When ZrB6 [Pm-3m] is calculated with DFT (r2SCAN), the magnetic moment is 0.00 μB per formula unit.

When Ti2WC3 [Immm] is calculated with DFT (r2SCAN), the total magnetic moment is 0.00 μB/formula unit.

We ran DFT (r2SCAN) on Ti2ZnAl [P4/mmm] and found that its net magnetic moment is 1.97 μB/formula unit.

When ThPoO [P4/nmm] is calculated with DFT (r2SCAN), the total spin moment per formula unit is 0.00 μB.

We ran DFT (PBEsol) on AlCoPtNi [Pmmm] (remark: another spin order may be lower) and found that its total magnetic moment per formula unit is 1.79 μB.

When Li2Y4NiO8 [C2/m] is calculated with r²SCAN+rVV10 (remark: the magnetic order is undecided), the net moment per formula unit is 2.00 μB.

We ran hybrid DFT (HSE06) on monoclinic InVO4 [C2/m] and found that its net magnetic moment is 0.00 μB per formula unit.

We ran DFT (PBEsol) on Cd3Nd [Fm-3m] (remark: not the ground state) and found that its magnetic moment is 3.53 μB/formula unit.

We ran WC on Ba2FeNbO6 [Pmm2] (remark: another spin order may be lower) and found that its magnetic moment is 4.16 μB/formula unit.

When RuMo2Se4 [P-1] is calculated with r²SCAN+rVV10, the net moment is 0.00 μB/formula unit.

When MgGa2GeO6 [R3] is calculated with DFT (r2SCAN), the total spin moment per formula unit is 0.00 μB.

We ran DFT (r2SCAN) on CaHf15Ti16Al16 [P-3m1] (remark: the magnetic order is undecided) and found that its total magnetization per formula unit is 0.00 Bohr magnetons.

We ran DFT (r2SCAN) on Ba4Ru2O9 [P63/mmc] and found that its magnetic moment is 0.00 μB per formula unit.

When Sr7V4Te12O41 [P-1] is calculated with DFT (r2SCAN), the total magnetic moment is 0.00 μB/formula unit.

We ran r²SCAN+U on YMoO3 [Pnma] and found that its total magnetization is 0.00 μB per formula unit.

We ran r²SCAN+rVV10 on Pb2CdSn2Te5 [R-3m] and found that its total spin moment is 0.00 μB per formula unit.